First-principles data

## SrZn₂OTe₂ [R3m]
DFT (r2SCAN) results
mass per unit volume: 5.39 g/cc
energy above the convex hull of competing phases: 25 meV per atom
cohesive energy of the solid: 3.40 eV per atom

## ordered Rb₀.₅K₀.₅InPb [P4mm]
DFT (r2SCAN) results
density of states at the Fermi level: 0.21 per eV per atom

## thallium neodymium promethium selenide Tl₂NdPmSe₄ [P2/m]
r2SCAN+rVV10 shifted to the HSE06 gap results
remark: 4f levels left out
calculated E_onset − E_g: 1.02 eV
energy at which direct absorption first reaches 10 per micrometre: 3.42 eV
absorption coefficient at 589 nm from direct transitions: 0.00 per μm
η_max of an ideal 0.5 μm thick solar cell (direct transitions only): 5.4 %

## PtGeS3 [C2/m]
r2SCAN+SOC results
undoped electrical conductivity over relaxation time along the best-conducting direction at 900 K: 0.0021 ×10¹⁸ per Ω m s
second-largest principal value of intrinsic σ/τ at 900 K: 0.0015 ×10¹⁸ per Ω m s

## ordered Mg₀.₅Zn₀.₅Te [P4̄m2], hydrogen interstitial (Hᵢ), in the growth that favours it most
r2SCAN+rVV10 with HSE06 band edges results
E_form (E_F at midgap): 1.89 eV

## amorphous Ge5Te88Se7
r2SCAN+rVV10 results
remark: a learned potential made the glass
dens.: 5.63 g/cc

## potassium tin arsenide KSnAs [P3m1]
DFT (PBEsol) results
calculated minimum direct band gap: 0.475 eV

## intermetallic NbNi₄ [I4/m]
HISS results
remark: without LO-TO splitting
ω_max(Γ): 249 1/cm